DFT results

- triclinic C$_6$H$_4$O$_4$N$_2$·H$_2$O (space group P$\bar{1}$), F$_{O}$: the study of a defect in HSE06 (with r2SCAN+rVV10's lattice and size correction) distance of the deepest charge transition level from the closer band edge, calculated with HSE06 1.04 eV, dopant donor ionisation energy from the conduction-band edge calculated with HSE06 1.04 eV